Formula; Space group; System; Method; Surface energy σ [J/m2]
rhombohedral ordered Ta0.5Nb0.5C(10-10) surface; R-3m; 3.6 Å thin film; PBEsol; 3.11
ThAu2; P6/mmm; (10-12) surface; r2SCAN; 1.22